formula; symmetry; case; theory; remark; result
Cu2HfTe2S; #12; F(Te), site 4i at 0.07 0 0.79, in the growth that favours it most; r²SCAN with HSE06 band edges; -; E_form (E_F at midgap) 1.74 eV
KCuZnS2; #67; -; HSE; -; calculated E_g 3.3 eV
SrY2S3; #71; -; r²SCAN; -; "visible transmittance T_vis at a film thickness of 10 nm 88 %; bandwidth of hyperbolic dispersion 0.00 eV; mean interband ε″ (800–2500 nm) 7.4"
Ba2MgPd3Sb4; #115; -; r²SCAN+rVV10; -; "unscreened Drude plasma energy 3.55 eV; lowest bare plasma energy over all polarisations 2.22 eV; first (lowest) plasmon energy 11.93 eV; solar absorptance α_s (opaque) 50 %; visible transmittance T_vis at a film thickness of 10 nm 52 %; bandwidth of hyperbolic dispersion 0.00 eV"
Ga5Al10Sb8As7; #5; -; HSE; -; calculated smallest direct gap 1.80 eV
IrCu8; #139; -; r²SCAN; -; mean density of states in a window of roughly ±0.2 eV centred on E_F 0.430 states/eV per atom
AlGaSb (Al fraction 0.5)/InAs heterojunction grown on GaSb(001); -; -; HSE06 with spin–orbit coupling; -; "CBO (second layer relative to the first layer) -1.292 eV; VBO (first layer relative to the second layer) 0.371 eV; calculated E_g(first layer) 1.184 eV; calculated E_g(second layer) 0.263 eV"
Ti3V2As3; #193; -; r²SCAN; -; "PDOS(E_F) of titanium 3d orbitals per eV per atom of Ti 1.09; PDOS(E_F) of vanadium 3d orbitals per eV per atom of V 0.75; PDOS(E_F) of arsenic 4s orbitals per eV per atom of As 0.009; PDOS(E_F) of arsenic 4p orbitals per eV per atom of As 0.082"
TaV2Se4S2; #156; -; r²SCAN+rVV10; -; ΔE_f -1.0 eV per atom
Fe13Ir3; P4/mmm; -; r²SCAN; -; "shear modulus 92.6 GPa; Young's modulus 242 GPa; Poisson's ratio 0.30; crystallographic density D_x 10.9 g cm⁻³; K 206 GPa; universal anisotropic index 0.50"
Li2CdGeS4; Pmn21; temperature: 300, bands: hse06, carriers: holes, doping: 19; r²SCAN's bands fitted to HSE06's (with spin-orbit coupling); -; HSE06 band gap of the underlying bands, including spin–orbit coupling 3.45 eV
NiIn2Te4; #82; V(In)⁰ (site 2 of 2), 35-atom cell, from the pure elements; r²SCAN; -; formation energy E_f 1.7 eV
HfMoO4; #12; at 600 K; r²SCAN+U; -; "ω at 50% κ_ph accumulation 88 1/cm; ω at 90% κ_ph accumulation 262 1/cm"
K3Ir2O6F3; #167; -; r²SCAN; -; "crystallographic density D_x 5.17 g cm⁻³; formation energy with respect to competing phases 185 meV/atom; crystal binding energy relative to isolated atoms 4.09 eV per atom"
Ag2IrCl6; #148; -; r²SCAN+rVV10; -; "net magnetisation M of the isolated layer 1 μB per formula unit; overall nucleus-to-nucleus thickness of the 2D sheet 2.69 angstrom; monolayer strain on release from the crystal -0.2 %; d_interlayer (bulk) 5.34 angstrom; d_min (interlayer, atom to atom) 3.49 angstrom"
La2AlP3; #15; -; r²SCAN; -; calculated smallest direct gap 1.10 eV
Tl3OAt; P63/mmc; -; r²SCAN+rVV10; -; "in-plane (ab) hole effective mass 0.33 m0; hole mass parallel to the c-axis 0.64 m0"
TaRuPtPd; #47; Ru(Ta)⁰, 32-atom cell, from the pure elements; PET-OMAD-S (machine-learned potential); -; formation energy E_f 3.3 eV
Mn2BrCl3; C2/m; -; r²SCAN+U+rVV10; -; electron effective mass m* 1.90 m0
1T-Sc2CCl2; P-3m1; -; r²SCAN+D3(BJ); -; lowest optical phonon frequency at Γ (imaginary shown as negative) 129.2 1/cm
MnZn2; #189; -; r²SCAN; -; largest on-site spin moment (sphere-integrated) 3.77 μ_B
Pb2ZrTiO6; Pm; -; TASK; doubtful; electron effective mass m* 3.70 m0
Ba3PbO4; #12; -; r²SCAN; -; "C44 26.6 GPa; C55 23.9 GPa; C66 28.2 GPa; C15 5.3 GPa; C25 3.8 GPa; C35 2.7 GPa"
C10H14AgNO6S; #4; -; r²SCAN+rVV10; -; "m*_h (∥ [101]) 0.72 m0; b-axis hole effective mass 5.6 m0"